Simulation summary

InAgSbSe4 (space group Imma) was studied in r²SCAN+rVV10, where its unscreened plasma energy of free electrons equals 2.05 eV, its least unscreened plasma energy over polarisations equals 1.91 eV, its lowest plasmon equals 15.71 eV, its sunlight absorbed by an opaque piece equals 69 %, its daylight through a 10 nm film equals 50 % and its width of hyperbolic range equals 0.00 eV.

Within r²SCAN, ZnRhTi2 (space group P4/mmm) is found to have a unscreened plasma energy of free electrons of 4.37 eV, a least unscreened plasma energy over polarisations of 3.93 eV, a lowest plasmon of 6.76 eV, a plasmonic quality −ε1/ε2 at 633 nm of 0.27, a sunlight absorbed by an opaque piece of 42 % and a daylight through a 10 nm film of 28 %.